First-principles data

Tb2Ir2Pb (C2/c) was studied in r2SCAN meta-GGA (remark: 4f moments left out), where its magnetic moment per formula unit equals 0.00 μB. Within r2SCAN meta-GGA, V2RuSi6 (Fddd, #70) is found to have a magnetic moment per formula unit of 0.00 μB. Within r2SCAN+rVV10, BaSnAs2 (I-42d) is found to have a magnetic moment per formula unit of 0.00 μB. Within r2SCAN meta-GGA, Ti6FeCo5 (Cmmm, #65) is found to have a magnetic moment per formula unit of 4.48 μB. AgAsSe3 (P21/c, #14) was studied in r2SCAN+rVV10, where its magnetic moment per formula unit equals 0.00 μB. Within r2SCAN meta-GGA, Ta2AlC MAX phase (P63/mmc, #194) is found to have a magnetic moment per formula unit of 0.00 μB. VTiTaO6 (P42nm, #102) was studied in LC-ωPBE (remark: other calculations of this phase find no net moment), where its magnetic moment per formula unit equals 2.00 μB. Within GGA-PBE, La2FeAlO6 (P4/mmm, #123) (remark: another spin order may be lower) is found to have a magnetic moment per formula unit of 2.33 μB. Within GGA-PBEsol, AuMnSi (F-43m, #216) (remark: another spin order may be lower) is found to have a magnetic moment per formula unit of 4.00 μB. Within r2SCAN+rVV10, ZnAl2SnO5 (Pca21, #29) is found to have a magnetic moment per formula unit of 0.00 μB. Mo3MnIn2C2 (P3m1, #156) was studied in GGA-PBEsol (remark: another spin order may be lower), where its magnetic moment per formula unit equals 1.72 μB. Within r2SCAN meta-GGA, LiSrLuN2 (P3m1, #156) is found to have a magnetic moment per formula unit of 0.00 μB.